Computed values

DFT-r2SCAN run on FeZn2Zr6 (space group P-62m, #189) finished: maximum ρλ over the transport axes = 22.2 ×10⁻¹⁶ Ω m², transport spin polarisation = -18 %